Simulation summary

ordered Ta0.25Nb0.75NO [Cm] | MACE-MPA-0 (machine-learned potential) | cell volume per atom 14.1 Å³/atom
SrHfO3 [Cmcm] | DFT-r2SCAN | m_e* along c 0.43 m_0 | electron effective mass along b 0.43 m_0 | electron effective mass along the a axis 2.6 m_0
Rb3Cu3P2 [R-3m] | DFT-HSE06 | computed E_g^dir 2.12 eV | computed E_g^SOC 2.12 eV
Tl2HgNpI6 [R3] | r²SCAN+U | spin splitting between the valence band edges 0.03 eV | opposite-spin conduction band edge above the CBM 1.00 eV
CdAlSbS [R3m], electrons | HSE06 + SOC | Seebeck coefficient at 600 K and a carrier concentration of 1e+18 cm⁻³ -368 uV/K | Seebeck coefficient at 600 K and a carrier concentration of 1e+19 cm⁻³ -183 uV/K | Seebeck coefficient at 600 K and a carrier concentration of 1e+20 cm⁻³ -59 uV/K
IrP2 [P2_1/c], V_{Ir} defect | r²SCAN with HSE06 band edges (remark: further charges may be stable) | zero-phonon line for hole capture in charge state -1 0.86 eV | lattice relaxation energy for hole capture by the -1 charge state 0.13 eV | mean energy of the phonons coupled to hole capture by a centre of charge -1 34 meV | lower limit of the Huang-Rhys parameter for hole capture at q = -1 3.7 | classical energy barrier for hole capture by multiphonon emission at charge -1 1.08 eV | photoluminescence peak energy for radiative recombination of a valence-band hole with the defect in charge state -1 0.74 eV
Sc3MgN [Pm-3m] | DFT-r2SCAN | orientation-averaged linear CTE (1000 K) 9.6 ppm/°C | orientation-averaged linear CTE (1300 K) 9.7 ppm/°C
Cs3VO(CO3)(O2)2 [Cm], at 300 K | DFT-r2SCAN | intragranular κ_lat along the b axis (grain size 100 nm) 0.47 W/mK
LiGe2N3 [Cmc2_1] | an optimally tuned hybrid (PBE-based, with a spin-orbit correction) | computed E_g^dir − E_g (optimally tuned hybrid) 0.00 eV
(0001)-oriented Ti3Cu2C2 surface [R-3m], slab: large | DFT-r2SCAN | adsorption energy E_ads of H at the r2SCAN level -0.28 eV
NiPt12Zn3 [P4/mmm] | DFT-r2SCAN | E_f -0.30 eV/atom
(001)-oriented ScGe3Te6 surface [P-1] | r²SCAN+rVV10 | VBM depth below vacuum 5.30 eV
Fe2Ni8Rh [C2/m] | DFT-r2SCAN | net magnetic moment μ 1.14 μB/atom
AsO2 [Pc] | r²SCAN+rVV10 | electron effective mass along a direction 9° from the reciprocal axis c* 1.0 m_0 | electron effective mass along b 1.3 m_0 | electron mass 9° off the a-axis 2.0 m_0
(110)-oriented Pt3Si2 surface [Cmcm] | DFT-r2SCAN | vacuum work function 4.98 eV
Sn2TeS [R-3m] | r²SCAN+rVV10 | Sn 5s partial density of states at the Fermi level per eV per Sn atom 0.001 | Sn 5p partial density of states at the Fermi level per eV per Sn atom 0.009 | Te 5s partial density of states at the Fermi level per eV per Te atom 0.003 | Te 5p partial density of states at the Fermi level per eV per Te atom 0.002 | S 3p partial density of states at the Fermi level per eV per S atom 0.002